Computed values

1. YGaO3 in P63/mmc, holes: r²SCAN + spin-orbit coupling thermoelectric power (TEP) at 600 K with doping of 1e+18 per cubic centimetre 723 μV/K, thermoelectric power (TEP) at 600 K with doping of 1e+19 per cubic centimetre 525 μV/K, thermoelectric power (TEP) at 600 K with doping of 1e+20 per cubic centimetre 332 μV/K, thermoelectric power (TEP) at 600 K with doping of 1e+21 per cubic centimetre 173 μV/K
2. Ta2NbO7F in Cmmm, electrons: r²SCAN + spin-orbit coupling thermoelectric power (TEP) at 600 K with doping of 1e+18 per cubic centimetre -587 μV/K, thermoelectric power (TEP) at 600 K with doping of 1e+19 per cubic centimetre -391 μV/K, thermoelectric power (TEP) at 600 K with doping of 1e+20 per cubic centimetre -212 μV/K, thermoelectric power (TEP) at 600 K with doping of 1e+21 per cubic centimetre -64 μV/K